Calculated properties

Crystal, Space group, Theory, Result
Ga5In3Sb8, P3m1, DFT-PBEsol, volume of the unit cell 492.8 Å³; number of atoms in the cell 16
MgZn3O4, "P3m1, No. 156", SevenNet-0+D3(BJ) (machine-learned potential), unit cell volume 193.4 Å³; number of formula units Z 2; volume per atom 12.09 Å³
Ga3NPAs, "P3m1, No. 156", DFT (LDA), cell volume V 106.4 Å³; number of atoms in the cell 6
CoMn2O5, P21, r2SCAN+U, unit cell volume 659.2 Å³; number of formula units Z 8
La2Ni7Al3, "P2/m, No. 10", DFT (r2SCAN), unit-cell volume (12 atoms) 182.5 Å³
ZrCuGa2, "P4/mmm, No. 123", DFT (r2SCAN), conventional cell volume 63.96 Å³; number of atoms in the cell 4; volume per atom 15.99 Å³
potassium trihydrogen selenite (KH3Se2O6), "Pbcn, No. 60", RPBE, volume of the unit cell 839.5 Å³; number of atoms in the cell 48; volume per atom 17.49 Å³
InGaPAs, "R3m, No. 160", DFT-PBEsol, cell volume (hexagonal axes) 288.6 Å³; number of atoms in the cell 12
Cs5Co2O6Br2, "Pm, No. 6", r2SCAN+U+rVV10, unit cell volume (15 atoms) 408.2 Å³; volume per atom 27.21 Å³
MoIr2Cu, "I4/mmm, No. 139", optB86b-vdW, volume of the unit cell (8 atoms) 112.1 Å³
NaAc2OsSe6, "Fm-3m, No. 225", DFT-PBEsol, cell volume (Z = 4) 986.2 Å³; volume per atom 24.65 Å³
Sr2AgB2S6, C2/m, DFT-PBEsol, conventional cell volume (22 atoms) 456.5 Å³; volume per atom 20.75 Å³
wurtzite aluminum phosphide, "P6_3mc, No. 186", vdW-DF-cx, volume of the conventional unit cell 82.37 Å³; number of atoms in the cell 4
YNiC2, Amm2, hybrid DFT (HSE06), conventional cell volume 96.00 Å³; number of atoms in the cell 8; volume per atom 12.00 Å³
Ba7SnNb4V4O24, C2, hybrid DFT (HSE06), unit-cell volume 1050 Å³; number of atoms in the cell 80; volume per atom 13.13 Å³
TaVSe5, "I4mm, No. 107", MACE-MPA-0 (machine-learned potential), unit cell volume 523.7 Å³; number of formula units Z 2
C4H3Cl2NS, "P2_1/c, No. 14", rVV10, unit cell volume 618.1 Å³; number of formula units Z 4
AuCu3-type YPd3, -, DFT (LDA), conventional cell volume (Z = 1) 64.76 Å³; volume per atom 16.19 Å³
Li2LuYTe4, "P2/m, No. 10", r2SCAN+rVV10, conventional cell volume (Z = 2) 445.8 Å³
IrPtAg2, Pmm2, PET-OMat-S (machine-learned potential), unit cell volume (4 atoms) 64.62 Å³; volume per atom 16.16 Å³
KV4O10, "Cmcm, No. 63", revPBE+D3, conventional cell volume (Z = 4) 802.8 Å³
Pt2Mo-type VNi2, Immm, DFT-PBEsol, conventional cell volume (Z = 2) 65.93 Å³; volume per atom 10.99 Å³
Mn6N, P-31m, TM, conventional cell volume (7 atoms) 68.76 Å³
Sr10Mn7Re8O44, "R-3, No. 148", r2SCAN+U, volume of the unit cell (hexagonal axes) 2797 Å³; number of formula units Z 3
hafnium trisulfide (HfS3), "P2_1/m, No. 11", r2SCAN+D3(BJ), unit cell volume (8 atoms) 163.1 Å³; volume per atom 20.38 Å³
Ag2InAuSn2, P-4m2, DFT (r2SCAN), conventional cell volume 140.5 Å³; number of atoms in the cell 6; volume per atom 23.41 Å³
ZnTiBr6, "Fm-3m, No. 225", DFT-PBEsol, unit cell volume 1041 Å³; number of atoms in the cell 32
PtNiSi2, "Pmc2_1, No. 26", DFT-PBE, unit cell volume 221.4 Å³; number of atoms in the cell 16; volume per atom 13.84 Å³
Au2AgZn, "R-3m, No. 166", DFT-PBEsol, volume of the conventional unit cell (hexagonal axes) 194.5 Å³; number of formula units Z 3
Cs2PoBr6, Fm-3m, DFT (r2SCAN), volume of the conventional unit cell (36 atoms) 1389 Å³
TiFeIrAl, "F-43m, No. 216", PET-OMat-S (machine-learned potential), unit cell volume 213.8 Å³; number of formula units Z 4; volume per atom 13.36 Å³
Li3LaSb2, "P-3m1, No. 164", hybrid DFT (HSE06), unit cell volume (Z = 1) 137.5 Å³